First-principles data

Within r2SCAN, NbFe9Al2 [P4/mmm] is found to have a mean Nb Bader volume of 13.8 Å³, a mean Fe Bader volume of 13.4 Å³ and a mean Al Bader volume of 7.1 Å³.